{"formula": "orthorhombic tantalum nickel telluride (TaNiTe5)", "sg": "Cmcm, #63", "xc": "r²SCAN + spin-orbit coupling", "remark": "The undoped crystal's own electrons and holes change the coefficient by 10 μV/K or more up to 10²¹ per cm³ at 300 K, up to 10²¹ at 600 K and up to 10²¹ at 900 K, and the second set's often at heavier doping and lower temperature too. Those values, of which some even have their sign reversed, hang on the overlap, and on giving electrons and holes the same relaxation time. r2SCAN can close a real gap. HSE06 gives these bands no gap", "ratio of a-axis electrical conductivity to relaxation time at 300 K without doping [×10¹⁸ per Ω m s]": 290, "ratio of a-axis electrical conductivity to relaxation time at 600 K without doping [×10¹⁸ per Ω m s]": 280, "ratio of a-axis electrical conductivity to relaxation time at 900 K without doping [×10¹⁸ per Ω m s]": 280, "undoped electrical conductivity over relaxation time along the b axis at 300 K [×10¹⁸ per Ω m s]": 29, "undoped electrical conductivity over relaxation time along the b axis at 600 K [×10¹⁸ per Ω m s]": 29, "undoped electrical conductivity over relaxation time along the b axis at 900 K [×10¹⁸ per Ω m s]": 30}